Simulation summary

WO(PO4) (Pna21), (010) surface, ending in O2P over O; r²SCAN+U; perpendicular relaxation of the outermost phosphorus atoms away from the slab's central plane -0.61 Å
CaLaSn (I4/mmm), (103) surface, ending in half a plane of Ca over La; DFT (r2SCAN); perpendicular relaxation of the outermost calcium atoms away from the slab's central plane 0.20 Å
monoclinic In2Te5(10-1) (C2/m), terminated by a half layer of Te, with Te and Te beneath; r²SCAN+rVV10; perpendicular relaxation of the outermost tellurium atoms away from the slab's central plane -0.44 Å
monoclinic Sc6Se2S(10-4) (P2_1/c), Se-terminated, with Sc beneath; DFT (r2SCAN); perpendicular relaxation of the outermost selenium atoms away from the slab's central plane 0.06 Å
tetragonal ScNi2Si2(001) (I4/mmm), terminated by a half layer of Sc, with Si beneath; DFT (r2SCAN); perpendicular relaxation of the outermost scandium atoms away from the slab's central plane -0.42 Å
tetragonal BaPt2P(101) (I4_1/amd), terminated by a half layer of Pt, with Ba beneath; r²SCAN+rVV10; perpendicular relaxation of the outermost platinum atoms away from the slab's central plane -0.11 Å
monoclinic Ag2CdSiSe2S2(100) (C2), terminated by a half layer of Ag, with Se beneath; DFT (r2SCAN); perpendicular relaxation of the outermost silver atoms away from the slab's central plane -1.18 Å
Ba4Ir3O10 (Cmce), (001) surface, ending in half a plane of O over O; DFT (r2SCAN); perpendicular relaxation of the outermost oxygen atoms away from the slab's central plane -0.28 Å
η-Mo4Co2C(100), terminated by a half layer of Mo, with Mo beneath; DFT (r2SCAN); perpendicular relaxation of the outermost molybdenum atoms away from the slab's central plane -0.36 Å
rhombohedral MoO3(11-20) (R3c), terminated by a half layer of O, with a half layer of O and O beneath; DFT (r2SCAN); perpendicular relaxation of the outermost oxygen atoms away from the slab's central plane 0.12 Å
BaGe2O5 (Cmce), (001) surface, ending in Ba over 2 O; DFT (r2SCAN); perpendicular relaxation of the outermost barium atoms away from the slab's central plane -0.14 Å
rhombohedral GeVO2(01-12) (R-3m), O-terminated, with GeV beneath; DFT (r2SCAN); perpendicular relaxation of the outermost oxygen atoms away from the slab's central plane -0.03 Å
orthorhombic VO(010) (Pmmn), VO-terminated, with VO beneath; r²SCAN+U; perpendicular relaxation of the outermost vanadium atoms away from the slab's central plane -0.04 Å; perpendicular relaxation of the outermost oxygen atoms away from the slab's central plane -0.01 Å
tetragonal PtCuIn4(001) (P4/mmm), terminated by a half layer of Cu, with 2 In beneath; DFT (r2SCAN); perpendicular relaxation of the outermost copper atoms away from the slab's central plane -0.39 Å
orthorhombic Sc5Al(110) (Cmmm), terminated by a half layer of Sc, with Sc and Sc beneath; DFT (r2SCAN); perpendicular relaxation of the outermost scandium atoms away from the slab's central plane -0.13 Å
orthorhombic WO3(101) (Pbcn), terminated by 0.5 W (out of WO), with W0.5O (out of WO), 2 O, 2 O, WO, WO and 2 O beneath; DFT (r2SCAN); perpendicular relaxation of the outermost tungsten atoms away from the slab's central plane -0.96 Å
triclinic CuNiF5(001) (P-1), terminated by a half layer of NiF, with F beneath; DFT (r2SCAN); perpendicular relaxation of the outermost fluorine atoms away from the slab's central plane 0.26 Å; perpendicular relaxation of the outermost nickel atoms away from the slab's central plane -0.20 Å
monoclinic Sr2FeTaO6(10-1) (P2_1/c), terminated by 2 O, with O beneath; r²SCAN+U; perpendicular relaxation of the outermost oxygen atoms away from the slab's central plane -0.33 Å
tetragonal ZnGeN2(110) (I-42d), N-terminated, with ZnGe beneath; DFT (r2SCAN); perpendicular relaxation of the outermost nitrogen atoms away from the slab's central plane 0.09 Å
RhSiTe (P21/c), (100) surface, ending in Te over Rh; DFT (r2SCAN); perpendicular relaxation of the outermost tellurium atoms away from the slab's central plane 0.15 Å
BaAuAs (P63/mmc), (10-10) surface, ending in AuAs over 2 Ba; r²SCAN+rVV10; perpendicular relaxation of the outermost gold atoms away from the slab's central plane -0.16 Å; perpendicular relaxation of the outermost arsenic atoms away from the slab's central plane -0.22 Å
B2 PdCu(110), PdCu-terminated, with PdCu beneath; DFT (r2SCAN); perpendicular relaxation of the outermost palladium atoms away from the slab's central plane -0.04 Å; perpendicular relaxation of the outermost copper atoms away from the slab's central plane -0.02 Å
tetragonal YSc2AlC(101) (P4/mmm), terminated by a half layer of YSc, with ScAlC beneath; DFT (r2SCAN); perpendicular relaxation of the outermost yttrium atoms away from the slab's central plane -0.32 Å; perpendicular relaxation of the outermost scandium atoms away from the slab's central plane -0.49 Å
CoPd2Pt2 (I4/mmm), (103) surface, ending in Pd over Pt; DFT (r2SCAN); perpendicular relaxation of the outermost palladium atoms away from the slab's central plane -0.05 Å